Calculated properties

Crystal; Symmetry; Functional; Remark; Result
TiTe; Pnma; SevenNet-l3i5 (machine-learned potential); -; conventional cell volume (8 atoms) 172.4 Å³
CdHg3STe3; Pmm2; PBEsol; -; "volume of the unit cell 255.5 Å³; number of formula units Z 1"
Ba2In2O5; Pmm2; PBEsol; -; "volume of the unit cell (Z = 1) 149.6 Å³; volume per atom 16.62 Å³"
Cd2ZnSTe2; Cm; Stillinger-Weber (force field); -; "unit cell volume 345.3 Å³; number of formula units Z 2"
Zr6NiGe2; P-62m; r²SCAN; -; "unit cell volume 177.4 Å³; number of formula units Z 1"
AlGeSbO6; P312; r²SCAN; -; "conventional cell volume 86.58 Å³; number of formula units Z 1; volume per atom 9.620 Å³"
CaCu3Si; I4mm; r²SCAN+SOC; -; "volume of the unit cell 161.9 Å³; number of formula units Z 2; volume per atom 16.19 Å³"
Ga3PAs2; P3m1; LDA; -; "unit cell volume 129.3 Å³; number of formula units Z 1"
CsScGeS4; I222; r²SCAN+rVV10; -; "unit cell volume 442.7 Å³; number of atoms in the cell 14"
GeS; P63mc; LDA; -; "unit-cell volume 93.29 Å³; number of atoms in the cell 4"
InI; Cmcm; PBE; -; "unit-cell volume 310.2 Å³; number of formula units Z 4; volume per atom 38.77 Å³"
ilmenite AgSbO3; R-3; PBE; -; "cell volume (hexagonal axes) 433.5 Å³; number of formula units Z 6"
Li3Hf2Zr2Ni4In3Pb; Cm; HSE06; -; unit-cell volume (30 atoms) 490.8 Å³
CSi3; R-3m; GFN1-xTB (tight binding); -; unit cell volume (hexagonal axes, 24 atoms) 391.3 Å³
Be3HgMgZnTe6; Cm; MACE-MPA-0 (machine-learned potential); -; cell volume V (48 atoms) 1345 Å³
CsTbS2; R-3m; PBEsol; -; "cell volume (hexagonal axes, Z = 3) 339.2 Å³; volume per atom 28.27 Å³"
ZnGa2Al3; P-1; r²SCAN; -; volume of the unit cell (24 atoms) 386.9 Å³
TiNbCN; P4mm; MACE-MPA-0 (machine-learned potential); -; unit-cell volume (Z = 2) 84.45 Å³
ScSbS3; Pnma; r²SCAN+rVV10; -; "volume of the unit cell 459.4 Å³; number of atoms in the cell 20; volume per atom 22.97 Å³"
L12 Pd3Sn; Pm-3m; PBEsol; -; cell volume (4 atoms) 62.76 Å³
Hf2TiN2; R-3m; r²SCAN; -; "unit cell volume (hexagonal axes) 194.6 Å³; number of formula units Z 3"
Li3Fe4As3P; P4mm; r²SCAN; -; "volume of the conventional unit cell (Z = 1) 178.0 Å³; volume per atom 16.18 Å³"
Rb2VO3; Cmce; HSE06; -; "unit cell volume 949.4 Å³; number of atoms in the cell 48"
HfTiSi2; Cmmm; PET-MAD-S 1.6 (machine-learned potential); -; unit cell volume (8 atoms) 127.7 Å³
LaSc2RuO6; R3; PET-OMat-S (machine-learned potential); -; "conventional cell volume (hexagonal axes) 387.2 Å³; number of atoms in the cell 30"
AtBr3; Cmc21; HSE06+D3(BJ); doubtful: it relaxed to a cell whose proportions differ from the given one's by over 8%; "cell volume V (16 atoms) 557.9 Å³; volume per atom 34.87 Å³"
Nb2Mo7C6O2N2; P63/mmc; r²SCAN; -; unit-cell volume (Z = 2) 407.0 Å³
HgFe2VO6; P-1; r²SCAN+U; -; cell volume (Z = 2) 325.2 Å³
Li3AgLu4Se8; P-3m1; PET-OMAD-S (machine-learned potential); -; "unit cell volume 346.5 Å³; number of atoms in the cell 16; volume per atom 21.66 Å³"
In4GaSb5; I-4; r²SCAN; -; unit cell volume (20 atoms) 677.1 Å³
TaRh2Zn; Fm-3m; rev-vdW-DF2; -; unit cell volume (16 atoms) 234.5 Å³
AlBN2; P-62m; rev-vdW-DF2; -; volume of the conventional unit cell (Z = 3) 133.5 Å³